- Ca1 Co1 Mg14 O16 (space group P4/mmm, No. 123), absolute temperature 600 K: r2SCAN+U phonon frequency at which cumulative κ_lat reaches 50% of the total 89 1/cm, phonon frequency at which cumulative κ_lat reaches 90% of the total 264 1/cm
- Ca2 Ge3 O8 (space group C2/m, No. 12), absolute temperature 300 K: r2SCAN phonon frequency at which cumulative κ_lat reaches 50% of the total 72 1/cm, phonon frequency at which cumulative κ_lat reaches 90% of the total 207 1/cm
- In1 Ir2 Sb1 Ta2 (space group I-42d, No. 122), absolute temperature 600 K: r2SCAN phonon frequency at which cumulative κ_lat reaches 50% of the total 65 1/cm, phonon frequency at which cumulative κ_lat reaches 90% of the total 128 1/cm
- LiInMo3O8 (space group P3m1), at 300 K: r2SCAN+U phonon frequency at which cumulative κ_lat reaches 50% of the total 84 1/cm, phonon frequency at which cumulative κ_lat reaches 90% of the total 164 1/cm
- Fe2 O5 Zr1 (space group Cmcm, No. 63), absolute temperature 600 K: r2SCAN+U phonon frequency at which cumulative κ_lat reaches 50% of the total 59 1/cm, phonon frequency at which cumulative κ_lat reaches 90% of the total 272 1/cm
- As3 Cd2 P1 Sn2 (space group C2, No. 5), absolute temperature 300 K: r2SCAN+rVV10 phonon frequency at which cumulative κ_lat reaches 50% of the total 31 1/cm, phonon frequency at which cumulative κ_lat reaches 90% of the total 73 1/cm
- brownmillerite Sr2In2O5, absolute temperature 300 K: r2SCAN phonon frequency at which cumulative κ_lat reaches 50% of the total 46 1/cm, phonon frequency at which cumulative κ_lat reaches 90% of the total 172 1/cm
- AlPSe (space group C2/m), at 600 K: r2SCAN+rVV10 phonon frequency at which cumulative κ_lat reaches 50% of the total 58 1/cm, phonon frequency at which cumulative κ_lat reaches 90% of the total 147 1/cm
- sulvanite-type Cu3VSe4, absolute temperature 300 K: r2SCAN phonon frequency at which cumulative κ_lat reaches 50% of the total 42 1/cm, phonon frequency at which cumulative κ_lat reaches 90% of the total 68 1/cm
- Co3 Ni1 Si8 (space group Pm-3m, No. 221), absolute temperature 300 K: r2SCAN phonon frequency at which cumulative κ_lat reaches 50% of the total 131 1/cm, phonon frequency at which cumulative κ_lat reaches 90% of the total 290 1/cm
- Bi1 Ca1 O6 Sr1 Y1 (space group P-1, No. 2), absolute temperature 300 K: r2SCAN phonon frequency at which cumulative κ_lat reaches 50% of the total 49 1/cm, phonon frequency at which cumulative κ_lat reaches 90% of the total 208 1/cm
- Mn1 O6 Pd1 Te1 (space group P-31c, No. 163), absolute temperature 300 K: r2SCAN+U phonon frequency at which cumulative κ_lat reaches 50% of the total 79 1/cm, phonon frequency at which cumulative κ_lat reaches 90% of the total 178 1/cm
- Co3 Fe2 Ge1 (space group P-3m1, No. 164), absolute temperature 300 K: r2SCAN phonon frequency at which cumulative κ_lat reaches 50% of the total 164 1/cm, phonon frequency at which cumulative κ_lat reaches 90% of the total 237 1/cm
- Ca2 Mo1 O4 (space group Pbca, No. 61), absolute temperature 300 K: r2SCAN+U phonon frequency at which cumulative κ_lat reaches 50% of the total 77 1/cm, phonon frequency at which cumulative κ_lat reaches 90% of the total 216 1/cm
- F1 Mo1 O4 Sm1 (space group P21/c, No. 14), absolute temperature 300 K: r2SCAN phonon frequency at which cumulative κ_lat reaches 50% of the total 44 1/cm, phonon frequency at which cumulative κ_lat reaches 90% of the total 235 1/cm
- C4 Y3 (space group P4/mnc, No. 128), absolute temperature 600 K: r2SCAN phonon frequency at which cumulative κ_lat reaches 50% of the total 61 1/cm, phonon frequency at which cumulative κ_lat reaches 90% of the total 167 1/cm